Calculated properties

## β-diplatinum silicide
r2SCAN meta-GGA results
magnetic moment: 0.00 μB/formula unit

## Sr4SbAsO (I4mm)
r²SCAN+rVV10 results
magnetic moment: 0.00 μB/formula unit

## Be3MgKF9 (P-6)
r2SCAN meta-GGA results
magnetic moment: 0.00 μB/formula unit

## Ti2InNaO6 (Pmc2_1)
r2SCAN meta-GGA results
magnetic moment: 0.00 μB/formula unit